Simulation summary

Task: estimate the MACE-MPA-0 (machine-learned potential) result for CSi7 (space group R3).
Answer: volume of the conventional unit cell (hexagonal axes) 379.9 Å³ and number of formula units Z 3

Q: What does r2SCAN meta-GGA give for hexagonal ordered Na$_{1.5}$Li$_{0.5}$CO$_{3}$ (space group P$\bar{6}$m2)?
A: The volume of the conventional unit cell (12 atoms) is 142.9 Å³.

Q: What does MACE-MPA-0 (machine-learned potential) give for monoclinic YLuTaNbO$_{8}$ (space group P2)?
A: The volume of the conventional unit cell is 148.9 Å³ and the number of formula units Z is 1.

Q: What does r2SCAN meta-GGA give for MgRh3O6 (space group P2/m)?
A: The volume of the conventional unit cell (10 atoms) is 108.9 Å³.